Simulation summary

Experiment gives BaF2 (fluorite, Fm-3m) at ambient pressure a thermal conductivity of 12 W/(m K) (300 K). With GGA-PBEsol, we obtain for cubic BaF2 (space group Fm-3m) (at 2.5 GPa) a lowest q = 0 optical phonon frequency ν$_{opt}$ (minus sign if imaginary) of 203.0 1/cm, an orientation-averaged phonon thermal conductivity at 300 K of 11.49 W m⁻¹ K⁻¹ and a Tr(κ$_{L}$)/3 at 300 K with zero isotopic mass variance of 11.53 W m⁻¹ K⁻¹.
With r²SCAN, we obtain for Pt$_{2}$RhIr (space group P3m1) a lowest q = 0 optical phonon frequency ν$_{opt}$ (minus sign if imaginary) of 51.23 1/cm.
With PET-OMat-S (machine-learned potential), we obtain for Ga3Al3Bi2N4 (space group Cm) a lowest q = 0 optical phonon frequency ν$_{opt}$ (minus sign if imaginary) of 50.79 1/cm.
Calculations on WVSi (space group F-43m) with PET-OMat-S (machine-learned potential) yield a lowest q = 0 optical phonon frequency ν$_{opt}$ (minus sign if imaginary) of 171.2 1/cm.